Calculated properties

cryolite-type VNa<sub>3</sub>F<sub>6</sub> by r²SCAN+U -> second-order elastic constant C<sub>46</sub> -1.3 GPa
Ca2GaIrO6 in C2/m by DFT (r2SCAN) -> second-order elastic constant C<sub>44</sub> 50.4 GPa, second-order elastic constant C<sub>55</sub> 89.7 GPa, second-order elastic constant C<sub>66</sub> 56.7 GPa, second-order elastic constant C<sub>15</sub> -15.3 GPa, second-order elastic constant C<sub>25</sub> -14.0 GPa, second-order elastic constant C<sub>35</sub> -8.5 GPa
ordered Mg<sub>0.5</sub>Zn<sub>0.5</sub>O in P3m1, No. 156 by DFT (r2SCAN) -> second-order elastic constant C<sub>11</sub> 185 GPa, second-order elastic constant C<sub>12</sub> 122 GPa, second-order elastic constant C<sub>13</sub> 77.8 GPa, second-order elastic constant C<sub>33</sub> 318 GPa, second-order elastic constant C<sub>44</sub> 31.9 GPa, second-order elastic constant C<sub>14</sub> -6.2 GPa
TaPd2Te3 in P21/m by r²SCAN+rVV10 -> second-order elastic constant C<sub>11</sub> 44.1 GPa, second-order elastic constant C<sub>12</sub> 27.0 GPa, second-order elastic constant C<sub>13</sub> 26.8 GPa, second-order elastic constant C<sub>22</sub> 70.7 GPa, second-order elastic constant C<sub>23</sub> 34.3 GPa, second-order elastic constant C<sub>33</sub> 88.6 GPa
Ca2YSe3 in Immm by r²SCAN+rVV10 -> second-order elastic constant C<sub>11</sub> 116 GPa, second-order elastic constant C<sub>12</sub> 18.3 GPa, second-order elastic constant C<sub>13</sub> 57.4 GPa, second-order elastic constant C<sub>22</sub> 159 GPa, second-order elastic constant C<sub>23</sub> 18.6 GPa, second-order elastic constant C<sub>33</sub> 116 GPa
Ir<sub>2</sub>Mg<sub>2</sub>Si in Immm, No. 71 by DFT (r2SCAN) -> second-order elastic constant C<sub>44</sub> 36.2 GPa, second-order elastic constant C<sub>55</sub> 50.0 GPa, second-order elastic constant C<sub>66</sub> 80.3 GPa
W<sub>6</sub>PCl<sub>17</sub> in C2, No. 5 by r²SCAN+U+rVV10 -> second-order elastic constant C<sub>44</sub> 7.1 GPa, second-order elastic constant C<sub>55</sub> 12.0 GPa, second-order elastic constant C<sub>66</sub> 10.4 GPa, second-order elastic constant C<sub>15</sub> 3.4 GPa, second-order elastic constant C<sub>25</sub> -1.5 GPa, second-order elastic constant C<sub>35</sub> -4.3 GPa
RhEuSi<sub>3</sub> in I4mm, No. 107 by DFT (r2SCAN) -> second-order elastic constant C<sub>11</sub> 181 GPa, second-order elastic constant C<sub>12</sub> 68.6 GPa, second-order elastic constant C<sub>13</sub> 80.3 GPa, second-order elastic constant C<sub>33</sub> 209 GPa, second-order elastic constant C<sub>44</sub> 65.6 GPa, second-order elastic constant C<sub>66</sub> 54.4 GPa